* FeCoZn [I4mm, no. 107]: HISS (remark: doubtful: the cells may be in different spin or electronic states, so their differences needn't come from the stated change) net magnetic moment μ 1.6 Bohr magnetons per atom
* VCo₂ [Immm, no. 71], on the lattice of VPt2: WC (remark: doubtful) net magnetic moment μ 0.7 Bohr magnetons per atom
* C2S7Cl6 [P-1]: r2SCAN+D4 net magnetic moment μ 0.0 Bohr magnetons per atom
* NiClF₂ [R3̄m, no. 166]: r2SCAN+U+rVV10 net magnetic moment μ 0.4 Bohr magnetons per atom
* LaGa₃O₃ [P1̄, no. 2]: r²SCAN net magnetic moment μ 0.0 Bohr magnetons per atom
* Al₅Se₈ [R3̄m, no. 166]: r2SCAN+rVV10 net magnetic moment μ 0.0 Bohr magnetons per atom
* Hf₅Si₃ [P6₃/mcm, no. 193]: r²SCAN net magnetic moment μ 0.0 Bohr magnetons per atom
* Ba₂GaTaO₆ [Fm3̄m, no. 225]: PBE0 net magnetic moment μ 0.0 Bohr magnetons per atom
* V₄Ru₃Co [P4/mmm, no. 123]: AM05 net magnetic moment μ 0.2 Bohr magnetons per atom
* La₂CoCrO₆ [R3̄, no. 148]: PBE+U net magnetic moment μ 0.3 Bohr magnetons per atom
* CrPd₂O₆ [C2/m, no. 12], atomically thin sheet, 2 layers: rVV10 net magnetic moment μ 0.2 Bohr magnetons per atom
* Pt8Ni [I4/mmm]: rMS-RPBEl net magnetic moment μ 0.2 Bohr magnetons per atom
* ErAgTe₂ [P4̄2₁m, no. 113]: N12-SX net magnetic moment μ 0.8 Bohr magnetons per atom
* Mn3PtB [Pm-3m]: r²SCAN net magnetic moment μ 0.0 Bohr magnetons per atom
* Na₆CrFeSi₂C₂O₁₄ [Pm, no. 6], +0.75% shear strain between [010] and [100]: MN12-SX (remark: not the ground state) net magnetic moment μ 0.3 Bohr magnetons per atom
* KNa₅(O₂)₃ [Amm2, no. 38]: r²SCAN net magnetic moment μ 0.0 Bohr magnetons per atom